Computed values

Compound; Symmetry; Functional; Result
SnCaS3; R-3c, No. 167; r2SCANh+SOC; unit cell volume (hexagonal axes, 30 atoms) 687.3 Å³
CdGa4P4Se; R3m; r2SCAN+SOC; "conventional cell volume (hexagonal axes) 649.2 Å³; number of formula units Z 3"
YNi4Zn8; I4/mmm; DFT (r2SCAN); "volume of the unit cell 356.5 Å³; number of atoms in the cell 26; volume per atom 13.71 Å³"
HgCd3Se4; Pm-3m, No. 221; hybrid DFT (HSE06); "unit cell volume 185.2 Å³; number of formula units Z 1"